[r2SCAN] Ca4Pd2N [No. 139], neutral interstitial oxygen (O(i)), 35-atom host supercell: largest shift of a host atom = 0.430 Å
[PBEsol] InNbPt2 [P4/mmm]: density of states within about 0.2 eV of the Fermi level = 0.690 states/eV per atom
[PET-OMAD-S (machine-learned potential)] YTi3B8 [No. 191]: elastic constant C44 = 210.8 GPa, highest zone-centre vibration of the computed cell = 905.5 cm⁻¹, energy of mixing from YB2 and TiB2 in the P6/mmm structure = 71.09 meV/atom, Poisson's ratio (Hill average) = 0.152, longitudinal speed of sound in a polycrystal = 10.33 km/s, transverse speed of sound in a polycrystal = 6.619 km/s
[r2SCAN shifted to the HSE06 gap] rutile titanium dioxide: refractive index at long wavelengths = 2.45, electronic permittivity = 5.99, refractive index at 589 nm = 2.57, birefringence at long wavelengths = 0.185, birefringence at 589 nm = 0.202, Abbe number = 16 [observed: refractive index 2.71 (rutile, at 500 nm), electronic permittivity 7.3 (rutile, square of refractive index), size of the birefringence 0.287 (rutile, at 589 nm)]
[r2SCAN] LuBiO2 [R-3m], -1.5% uniaxial strain along [0001]: density of states within about 0.2 eV of the Fermi level = 0.112 states/eV per atom, energy relative to the unstrained cell = 3.137 meV/atom, uniaxial stress, positive in tension = -3.643 GPa
[r2SCAN] Ti2Co3Ge [No. 194]: mean Bader charge (Ti) = 1.38 e, mean Bader charge (Co) = -0.74 e, mean Bader charge (Ge) = -0.54 e
[r2SCAN] Ba6IrAgAu2 [R3]: elastic constant (C15) = 1.7 GPa
[HSE06] YAgSn2S4 [No. 10], (1 0 0) face, terminated by half a plane of YSn, with 2 S beneath, from the bulk band edges: surface electron affinity = 3.2 eV
[r2SCAN] CaRhSi3 [I4mm]: energy of formation = -0.6 eV per atom
[r2SCAN] FeIrGa [No. 189]: site moments (Fe) = 3.22 μB, site moments (Ga) = -0.04 μB
[HSE06] F-43m CdSe(110) on F-43m InP(110): valence offset (film less substrate) = -0.48 eV
[r2SCAN] BaMgPF [No. 129], T/K = 600: median speed (heat carriers along the best direction) = 1.7 km/s, median lifetime (heat carriers along the best direction) = 3.3 ps